Computed values

WPt5 in R32; DFT-PBEsol; unit cell volume (hexagonal axes) 270.4 Å³; number of atoms in the cell 18
wurtzite CdSe in P6₃mc; DFT-PBE; unit cell volume (4 atoms) 120.9 Å³
Cd₂ZnS₃ in Imm2; DFT-PBEsol; unit-cell volume 273.5 Å³; number of formula units Z 2
MnAlSb2O6 in P1; r²SCAN+rVV10; unit cell volume 286.6 Å³; number of formula units Z 2
AgAl5 in P2/m; WC; cell volume V (6 atoms) 98.12 Å³
Li8PbO6 in R-3; DFT-PBEsol; volume of the unit cell (hexagonal axes) 415.1 Å³; number of formula units Z 3
BiTaC₂ in R3m; PET-OMat-S+D3(BJ) (machine-learned potential); unit cell volume (hexagonal axes) 219.2 Å³; number of formula units Z 3; volume per atom 18.27 Å³
InB₃N₄ in Amm2; PET-OMat-S (machine-learned potential); unit cell volume (16 atoms) 160.7 Å³
Hg2GaBi5 in Cm; PET-OMat-S (machine-learned potential); conventional cell volume (Z = 2) 493.4 Å³; volume per atom 30.84 Å³
AlB₃N₂P₂ in Cm; r²SCAN+D3(BJ); unit-cell volume (Z = 2) 193.3 Å³; volume per atom 12.08 Å³
Zr₃FeAl₃Ge₂ in P6̄2m; DFT-r2SCAN; unit cell volume 153.1 Å³; number of atoms in the cell 9
RbCrSe₂O₈ in P3̄; CHGNet 0.3.0 (machine-learned potential); unit cell volume 193.1 Å³; number of formula units Z 1; volume per atom 16.09 Å³
Eu₂Cu₉In₈ in R3̄m; DFT-r2SCAN; unit-cell volume (hexagonal axes, 57 atoms) 1031 Å³
Lu₃PO₃ in C2/m; DFT-r2SCAN; conventional cell volume 446.0 Å³; number of atoms in the cell 28
YAlIn₂N₄ in Pmm2; MACE-MPA-0 (machine-learned potential); unit cell volume (8 atoms) 100.1 Å³
KLuW2O8 in C2/c; DFT-r2SCAN; volume of the unit cell (48 atoms) 618.2 Å³